crystal & symmetry & functional & maximum integrated spin magnetization within an atomic sphere [μB] \\
\hline
MnCu$_{7}$Al$_{4}$ & P$\bar{1}$ & r2SCAN meta-GGA & 3.58 \\